Calculated properties

Task: estimate the DFT (PBE) result for AgAs2 [Pa-3].
Answer: unit-cell volume (Z = 4) 254.3 Å³

Task: estimate the r2SCAN+U result for Ca1 O10 V4 [Pmm2].
Answer: unit-cell volume (Z = 1) 194.6 Å³ and volume per atom 12.97 Å³